{"formula": "Li2CuFeO4", "sg": "I-4m2", "case": "double counting: fixed, bands: pbesol, kelvin: 600", "xc": "PBEsol+DMFT at 600 K with a fixed double counting", "magnetic-ion contribution to the states at the poorer edge of the DMFT gap (0 if there is no gap or a wide band sets it) [%]": 0.00}